{"formula": "BaF₆KLa", "sg": "P6̄", "xc": "DFT (r2SCAN)", "field gradient Vzz (K) [×10²¹ V/m²]": 2.82, "field gradient's asymmetry (K)": 0.00, "quadrupole coupling size (K) [MHz]": 4.12, "highest NQR line (K) [MHz]": 2.06, "field gradient Vzz (Ba) [×10²¹ V/m²]": 5.30, "field gradient's asymmetry (Ba)": 0.00}